DFT results

- Mg3WO6 (R-3, No. 148), substitutional aluminum on the magnesium site, growth conditions giving the lowest defect formation energy: r2SCAN with HSE06 band edges formation energy with Fermi level at valence band top (charge +1) -2.62 eV, formation energy with Fermi level at valence band top (charge 0) 1.30 eV, formation energy with Fermi level at valence band top (charge -1) 6.80 eV
- monoclinic ZnWO4, substitutional fluorine on the oxygen site, 4g position, fractional coordinates 0.28, 0.39, 0.06, growth environment where the defect forms most readily: r2SCAN with HSE06 band edges (remark: further charges may be stable) formation energy with Fermi level at valence band top (charge +1) -2.95 eV
- Zn2TeSe (P-4m2, No. 115), tellurium-on-selenium antisite, growth conditions giving the lowest defect formation energy: r2SCAN+rVV10 with HSE06 band edges formation energy with Fermi level at valence band top (charge 0) -0.01 eV
- Mg2Cd2Te3Se (C2, No. 5), substitutional nitrogen on the selenium site, growth conditions giving the lowest defect formation energy: r2SCAN+rVV10 with HSE06 band edges (remark: further charges may be stable) formation energy with Fermi level at valence band top (charge 0) 2.54 eV, formation energy with Fermi level at valence band top (charge -1) 2.87 eV
- Cu6Zn3Sn3Se4S8 (Cm), Mg on Cu's site, site 4b at 0.34 0.24 0.67, in the growth that favours it most: r2SCAN with HSE06 band edges formation energy with Fermi level at valence band top (charge +1) 0.08 eV, formation energy with Fermi level at valence band top (charge 0) 1.00 eV
- RbNa2BO3 (Pmmn, No. 59), rubidium-on-sodium antisite, growth conditions giving the lowest defect formation energy: r2SCAN with HSE06 band edges formation energy with Fermi level at valence band top (charge -1) 6.66 eV
- β-AgVO3 (Cm, No. 8), oxygen vacancy, 2a site at x = 0.43, y = 0, z = 0.85, in equilibrium with the competing phases the host would decompose into: r2SCAN with HSE06 band edges formation energy with Fermi level at valence band top (charge +2) -1.72 eV, formation energy with Fermi level at valence band top (charge +1) -0.27 eV, formation energy with Fermi level at valence band top (charge 0) 2.42 eV, formation energy with Fermi level at valence band top (charge -1) 4.27 eV
- Mg2Ga2SeS4 (P-3m1, No. 164), substitutional fluorine on the sulfur site, 2d site at (1/3, 2/3, 0.81), at the chemical potential limit minimizing the defect formation energy: r2SCAN+rVV10 with HSE06 band edges formation energy with Fermi level at valence band top (charge +1) 0.87 eV, formation energy with Fermi level at valence band top (charge 0) 1.28 eV, formation energy with Fermi level at valence band top (charge -1) 2.09 eV
- M-YTaO4 (C2/c, No. 15), tantalum vacancy, growth conditions giving the lowest defect formation energy: r2SCAN with HSE06 band edges (remark: further charges may be stable) formation energy with Fermi level at valence band top (charge -3) 12.88 eV, formation energy with Fermi level at valence band top (charge -5) 17.85 eV
- GaAlO3 (R32, No. 155), hydrogen in an interstitial position, growth conditions giving the lowest defect formation energy: r2SCAN with HSE06 band edges formation energy with Fermi level at valence band top (charge +1) -1.72 eV, formation energy with Fermi level at valence band top (charge -1) 8.52 eV
- ZnAlON (Pmc21, No. 26), substitutional lithium on the zinc site, at the chemical potentials of the host's decomposition phases: r2SCAN with HSE06 band edges (remark: further charges may be stable) formation energy with Fermi level at valence band top (charge 0) 2.18 eV, formation energy with Fermi level at valence band top (charge -1) 3.46 eV
- orthorhombic Bi2Se3, substitutional tin on the bismuth site, Wyckoff 4c, x = 0.01, y = 0.25, z = 0.17, in the chemical potential limit that most favors the defect: r2SCAN+rVV10 with HSE06 band edges (remark: further charges may be stable) formation energy with Fermi level at valence band top (charge +1) 0.03 eV, formation energy with Fermi level at valence band top (charge 0) 0.65 eV, formation energy with Fermi level at valence band top (charge -1) 1.25 eV
- Sc2SeS2 (Immm), Mg on Sc's site, in the growth that favours it most: r2SCAN with HSE06 band edges (remark: further charges may be stable) formation energy with Fermi level at valence band top (charge +1) 1.58 eV, formation energy with Fermi level at valence band top (charge 0) 1.38 eV, formation energy with Fermi level at valence band top (charge -1) 1.57 eV
- SrMgB2O5 (P21/c, No. 14), magnesium-on-strontium antisite, growth conditions giving the lowest defect formation energy: r2SCAN with HSE06 band edges formation energy with Fermi level at valence band top (charge 0) 1.54 eV, formation energy with Fermi level at valence band top (charge -1) 7.68 eV, formation energy with Fermi level at valence band top (charge -2) 13.10 eV
- Cu2ZnSnS4 (Pmn21), Er on Cu's site, in the growth that favours it most: r2SCAN with HSE06 band edges (remark: further charges may be stable) formation energy with Fermi level at valence band top (charge +2) 1.07 eV, formation energy with Fermi level at valence band top (charge +1) 1.94 eV, formation energy with Fermi level at valence band top (charge 0) 2.29 eV
- Ca4SiN4 (P21/c, No. 14), substitutional chromium on the calcium site, Wyckoff 4e, fractional coordinates (0.05, 0.08, 0.38), defect formation energy minimized over allowed chemical potentials: r2SCAN with HSE06 band edges (remark: further charges may be stable) formation energy with Fermi level at valence band top (charge +4) -1.45 eV, formation energy with Fermi level at valence band top (charge +3) -1.09 eV, formation energy with Fermi level at valence band top (charge +2) -0.58 eV, formation energy with Fermi level at valence band top (charge +1) 0.51 eV, formation energy with Fermi level at valence band top (charge 0) 2.01 eV
- Ca2Al2Hf2O9 (Pbcn, No. 60), substitutional fluorine on the oxygen site, Wyckoff 8d, x = 0.01, y = 0.23, z = 0.93, optimal growth conditions for forming this defect: r2SCAN with HSE06 band edges (remark: further charges may be stable) formation energy with Fermi level at valence band top (charge +1) -3.75 eV, formation energy with Fermi level at valence band top (charge 0) 1.85 eV, formation energy with Fermi level at valence band top (charge -1) 7.77 eV
- KNaS (Pnma), N on S's site, in the growth that favours it most: r2SCAN with HSE06 band edges formation energy with Fermi level at valence band top (charge +2) 0.45 eV, formation energy with Fermi level at valence band top (charge +1) 1.33 eV, formation energy with Fermi level at valence band top (charge 0) 2.49 eV, formation energy with Fermi level at valence band top (charge -1) 5.34 eV
- Ag3BO3 (R-3c, No. 167), oxygen self-interstitial, at the chemical potentials of the host's decomposition phases: r2SCAN with HSE06 band edges (remark: further charges may be stable) formation energy with Fermi level at valence band top (charge 0) 1.58 eV, formation energy with Fermi level at valence band top (charge -1) 2.40 eV, formation energy with Fermi level at valence band top (charge -2) 3.68 eV
- SnGeS3 (P21/c, No. 14), sulfur self-interstitial, growth conditions giving the lowest defect formation energy: r2SCAN+rVV10 with HSE06 band edges formation energy with Fermi level at valence band top (charge +2) 0.78 eV, formation energy with Fermi level at valence band top (charge +1) 1.27 eV, formation energy with Fermi level at valence band top (charge 0) 1.42 eV, formation energy with Fermi level at valence band top (charge -2) 3.12 eV
- In3GaO6 (R-3, No. 148), substitutional magnesium on the gallium site, lattice site 3a (0 0 0), growth environment most favourable for its incorporation: r2SCAN with HSE06 band edges formation energy with Fermi level at valence band top (charge +1) 2.28 eV, formation energy with Fermi level at valence band top (charge 0) 2.33 eV, formation energy with Fermi level at valence band top (charge -1) 3.08 eV
- 2H-SnS2 (P-3m1), Sn on S's site, in the growth that favours it most: r2SCAN+rVV10 with HSE06 band edges (remark: further charges may be stable) formation energy with Fermi level at valence band top (charge +4) -3.22 eV, formation energy with Fermi level at valence band top (charge +3) -1.90 eV, formation energy with Fermi level at valence band top (charge +2) -0.71 eV, formation energy with Fermi level at valence band top (charge +1) 0.96 eV, formation energy with Fermi level at valence band top (charge 0) 2.54 eV, formation energy with Fermi level at valence band top (charge -1) 4.56 eV
- trigonal Mg3Sb2, substitutional aluminum on the magnesium site, 2d site at (1/3, 2/3, 0.37), at the chemical potential limit minimizing the defect formation energy: r2SCAN+rVV10 with HSE06 band edges formation energy with Fermi level at valence band top (charge +1) 0.01 eV, formation energy with Fermi level at valence band top (charge 0) 0.63 eV
- HgCd2O3 (R-3m), Cd vacancy, in equilibrium with the phases into which the crystal would decompose: r2SCAN with HSE06 band edges (remark: further charges may be stable) formation energy with Fermi level at valence band top (charge +2) 3.12 eV, formation energy with Fermi level at valence band top (charge +1) 3.71 eV, formation energy with Fermi level at valence band top (charge 0) 4.60 eV, formation energy with Fermi level at valence band top (charge -1) 4.82 eV, formation energy with Fermi level at valence band top (charge -2) 5.55 eV